We ran DFT (PBE) on AgLiF₂ (#31) and found that its volume of the conventional unit cell (Z = 2) is 108.3 Å³ and its volume per atom is 13.53 Å³.

When Zn₃Au (#194) is calculated with HSE12s, the unit cell volume (Z = 2) is 123.3 Å³.

When CaSbO₃ (#12) is calculated with DFT-LDA, the unit cell volume (Z = 4) is 267.5 Å³.

When InCu₂LuO₄ (#164) is calculated with DFT (PBEsol), the unit-cell volume (8 atoms) is 113.6 Å³.

When CoSr₂TeO₆ (#148) is calculated with r2SCAN+U, the unit cell volume (hexagonal axes) is 378.6 Å³ and the number of atoms in the cell is 30.

When NiCdSeTe (#160) is calculated with PET-OMat-S (machine-learned potential), the unit cell volume (hexagonal axes) is 307.9 Å³, the number of formula units Z is 3 and the volume per atom is 25.66 Å³.

We ran r2SCAN meta-GGA on NiAuPd3Al (P-6m2) and found that its conventional cell volume (Z = 1) is 88.36 Å³ and its volume per atom is 14.73 Å³.

We ran DFT (PBEsol) on Tl₂GeI₄ (#139) and found that its unit-cell volume (Z = 2) is 552.1 Å³ and its volume per atom is 39.44 Å³.

When Pt₅Hf (#65) is calculated with AM05, the cell volume (12 atoms) is 185.4 Å³.

When Mn6GaSn (P-6m2) is calculated with DFT (PBEsol), the unit cell volume (8 atoms) is 98.83 Å³.

When Be₄NaAs₄ (#65) is calculated with r2SCAN+rVV10, the unit cell volume is 331.6 Å³ and the number of atoms in the cell is 18.

When Ti₂SiGe (#12) is calculated with DFT (PBEsol), the volume of the conventional unit cell is 119.2 Å³ and the number of formula units Z is 2.

We ran r2SCAN+rVV10 on HfIn₃F₇ (#8) and found that its volume of the unit cell is 415.8 Å³ and its number of atoms in the cell is 22.

When Ni₃As₂S₂ (#164) is calculated with r2SCAN meta-GGA, the volume of the conventional unit cell (7 atoms) is 106.3 Å³.

We ran DFT (PBEsol) on Au₂BaO₂ (#141) and found that its cell volume V is 370.6 Å³, its number of atoms in the cell is 20 and its volume per atom is 18.53 Å³.

We ran r2SCAN+D3 on ZrI2 (C2/m) and found that its cell volume V is 799.9 Å³ and its number of atoms in the cell is 24.